DFT results

Calculations on B$_{3}$Co$_{4}$ (space group C2/c, no. 15) with r2SCAN meta-GGA yield a unit cell volume of 230.7 Å³, a number of formula units Z of 4 and a volume per atom of 8.240 Å³.
With r2SCAN meta-GGA, we obtain for Pb$_{2}$SeTe (space group P4/nmm, no. 129) a unit-cell volume of 258.1 Å³, a number of atoms in the cell of 8 and a volume per atom of 32.26 Å³.
Calculations on pyrochlore potassium tantalate with LAK yield a unit cell volume of 1205 Å³ and a number of formula units Z of 16.
With DFT (PBEsol), we obtain for BST50 (space group Cm, no. 8) a unit cell volume (20 atoms) of 245.0 Å³.
Calculations on LaRhSb$_{2}$ (space group P4/nmm, no. 129) with DFT (PBEsol) yield a volume of the unit cell of 193.7 Å³, a number of atoms in the cell of 8 and a volume per atom of 24.21 Å³.
Calculations on Cu3Au-type Ag$_{3}$Au with DFT (PBEsol) yield a conventional cell volume of 66.76 Å³ and a number of formula units Z of 1.
With r2SCAN meta-GGA, we obtain for PPd$_{3}$Sr (space group P4mm, no. 99) a volume of the unit cell of 94.45 Å³, a number of atoms in the cell of 5 and a volume per atom of 18.89 Å³.
Calculations on Mn3Sn (space group Pm-3m) with HISS (remark: not the ground state) yield a unit cell volume (4 atoms) of 78.60 Å³.
With DFT (PBEsol), we obtain for NaRbZnS2 (space group P3m1) a cell volume V (5 atoms) of 128.0 Å³.
With rigid-ion Morse (force field), we obtain for Cu2FeAlO4 (space group P312) a unit cell volume (24 atoms) of 250.1 Å³.
With revTPSS, we obtain for TlGaTe2 (space group I4/mcm) a volume of the conventional unit cell of 482.7 Å³, a number of atoms in the cell of 16 and a volume per atom of 30.17 Å³.
Calculations on AgCdAlTe3 (space group C2221) with r2SCAN meta-GGA yield a unit-cell volume of 771.8 Å³, a number of atoms in the cell of 24 and a volume per atom of 32.16 Å³.
With r²SCAN+U, we obtain for GaO$_{6}$Ti$_{3}$ (space group Pm, no. 6) a conventional cell volume of 920.0 Å³ and a number of formula units Z of 8.
Calculations on Ge$_{2}$LaPd$_{5}$ (space group Immm, no. 71) with r2SCAN meta-GGA yield a cell volume of 283.2 Å³, a number of atoms in the cell of 16 and a volume per atom of 17.70 Å³.
With DFT-LDA, we obtain for N$_{2}$SSeZr (space group I-4m2, no. 119) a volume of the unit cell (Z = 2) of 153.8 Å³.
Calculations on hexagonal copper(II) selenide with DFT (PBEsol) yield a unit-cell volume (Z = 6) of 233.4 Å³.